compound	space group	theory	remark	result
Ti2TaS5Se	P3m1	rVV10	-	unit-cell volume 180.9 Å³; number of formula units Z 1
TiCuZnCd	Pmmm	HSE06	-	unit cell volume (4 atoms) 63.97 Å³; volume per atom 15.99 Å³
BaGa2Al4	Cmmm	PBEsol	-	unit cell volume 287.8 Å³; number of formula units Z 2
HfCrN2	Pmm2	PBEsol	-	unit cell volume 39.02 Å³; number of atoms in the cell 4
zinc-blende magnesium telluride	-	SCAN	-	unit-cell volume 268.9 Å³; number of formula units Z 4; volume per atom 33.61 Å³
Sc2InO	R-3m	r²SCAN+D3(BJ)-ATM	-	unit-cell volume (hexagonal axes) 198.9 Å³; number of formula units Z 3; volume per atom 16.58 Å³
MgLa2Al	P4/mmm	r²SCAN	-	conventional cell volume (Z = 1) 118.5 Å³
L12 titanium trialuminide	Pm-3m	LDA	-	volume of the conventional unit cell (4 atoms) 59.61 Å³; volume per atom 14.90 Å³
MgCo3	Cmcm	r²SCAN	-	unit cell volume (Z = 4) 208.0 Å³
In3AsS6	P1	r²SCAN+rVV10	-	conventional cell volume 440.2 Å³; number of atoms in the cell 20
La2NiS4	Fmmm	HSE06	-	unit cell volume 605.7 Å³; number of atoms in the cell 28; volume per atom 21.63 Å³
Cs2NaHgCl5	Cmc21	r²SCAN+rVV10	-	conventional cell volume (Z = 4) 1156 Å³
ZrMoVN3	Imm2	N12	-	unit-cell volume 123.5 Å³; number of atoms in the cell 12
Mg14AlBi	P-6m2	r²SCAN	-	volume of the conventional unit cell (Z = 1) 360.0 Å³
GeSb2Se4	I-4m2	SevenNet-l3i5 (machine-learned potential)	-	volume of the conventional unit cell 374.2 Å³; number of atoms in the cell 14; volume per atom 26.73 Å³
SrFePbBi	I4/mmm	LDA	not the ground state	conventional cell volume 413.2 Å³; number of formula units Z 4
ordered InP0.25As0.5Sb0.25	R3m	GFN1-xTB (tight binding)	-	conventional cell volume (hexagonal axes, 24 atoms) 698.7 Å³
MnFe3	C2/m	MEAM (force field)	-	volume of the conventional unit cell 95.46 Å³; number of formula units Z 2; volume per atom 11.93 Å³
In4AlN3Sb2	Imm2	PET-OMat-S (machine-learned potential)	-	cell volume (Z = 2) 429.6 Å³
copper indium telluride	I-42d	HSE06+D3	-	unit cell volume 463.5 Å³; number of formula units Z 4; volume per atom 28.97 Å³
CsRb3Ni2O4	Amm2	PBEsol	-	unit cell volume 459.6 Å³; number of formula units Z 2
K3AuI2	I4/mmm	r²SCAN-L	-	unit cell volume (Z = 2) 504.0 Å³
ordered Ge0.25Si0.75O2	Pmmm	SevenNet-l3i5 (machine-learned potential)	-	unit-cell volume 101.0 Å³; number of atoms in the cell 12
PtAlSn	F-43m	r²SCAN	-	volume of the unit cell (Z = 4) 234.4 Å³; volume per atom 19.54 Å³
HfCo2Al	I4/mmm	r²SCAN	-	unit cell volume 108.0 Å³; number of formula units Z 2
LaBiOSe2	P4/nmm	PET-OMat-S (machine-learned potential)	-	conventional cell volume (Z = 2) 257.5 Å³
Hf4O2AsTe	P-6m2	r²SCAN+D3(BJ)	-	volume of the conventional unit cell (Z = 1) 130.0 Å³; volume per atom 16.25 Å³
Pb3SeTe2	C2/c	r²SCAN	-	conventional cell volume (Z = 4) 793.7 Å³; volume per atom 33.07 Å³
La4CoBiSb	Amm2	AM05	-	cell volume V 404.8 Å³; number of formula units Z 2
(C2H8N)2(Br2)Br2	C2/m	r²SCAN+rVV10	-	conventional cell volume 607.4 Å³; number of atoms in the cell 52
Sr2Al2O5	Immm	PBEsol	-	unit cell volume 353.8 Å³; number of formula units Z 2
KNaMnCl6	P312	r²SCAN	-	cell volume V (Z = 1) 254.1 Å³; volume per atom 28.23 Å³